DFT results

| Compound | Space group | Method | Result |
|---|---|---|---|
| In2AsSb | Pmn21 | PET-OMat-S+D3(BJ) (machine-learned potential) | volume of the conventional unit cell 253.4 Å³; number of formula units Z 2; volume per atom 31.68 Å³ |
| Pd$_2$B | Pbcn, orthorhombic | r2SCAN | volume of the conventional unit cell 152.4 Å³; number of atoms in the cell 12; volume per atom 12.70 Å³ |
| ordered Zr$_{0.75}$Hf$_{0.25}$O$_2$ | I-42m, tetragonal | PBE | volume of the conventional unit cell 275.2 Å³; number of atoms in the cell 24 |
| CuSnSb | F-43m, cubic | r2SCAN | volume of the conventional unit cell 276.0 Å³; number of atoms in the cell 12 |
| Fe$_5$(PO$_4$)$_3$(OH) | P2$_1$, monoclinic | r2SCAN+U | volume of the conventional unit cell 457.2 Å³; number of formula units Z 2 |
| BeZnSe$_2$ | Cm, monoclinic | PET-MAD-S 1.6+D3(BJ) (machine-learned potential) | volume of the conventional unit cell 310.9 Å³; number of formula units Z 4 |
| zinc-blende HgSe | F-43m | r2SCAN | volume of the conventional unit cell 236.4 Å³; number of atoms in the cell 8; volume per atom 29.55 Å³ |
| rhombohedral CoZrF6 | R-3 | r2SCAN+U | volume of the conventional unit cell (hexagonal axes) 362.2 Å³; number of formula units Z 3; volume per atom 15.09 Å³ |
| SrRh$_2$Ge$_2$ | I4/mmm, tetragonal | LAK | volume of the conventional unit cell 199.0 Å³; number of atoms in the cell 10; volume per atom 19.90 Å³ |
| YCoIn$_5$ | P4/mmm, tetragonal | AM05 | volume of the conventional unit cell 150.0 Å³; number of atoms in the cell 7 |
| BaYAuS$_3$ | Cmcm, orthorhombic | r2SCAN | volume of the conventional unit cell 582.5 Å³; number of atoms in the cell 24 |
| CH$_7$F$_5$N$_6$O$_2$S | P-1, triclinic | rVV10 | volume of the conventional unit cell (Z = 2) 424.9 Å³ |
| ReSSe | P6$_3$mc, hexagonal | optB88-vdW | volume of the conventional unit cell 115.3 Å³; number of atoms in the cell 6 |
| BiSnGeO$_5$ | P1, triclinic | r2SCAN+rVV10 | volume of the conventional unit cell 229.9 Å³; number of atoms in the cell 16; volume per atom 14.37 Å³ |
| Ca2Nb2O7 | Cmc21 | r2SCAN | volume of the conventional unit cell 572.0 Å³; number of atoms in the cell 44; volume per atom 13.00 Å³ |
| Ag$_2$ZnAl | Imm2, orthorhombic | r2SCAN | volume of the conventional unit cell 126.4 Å³; number of atoms in the cell 8; volume per atom 15.80 Å³ |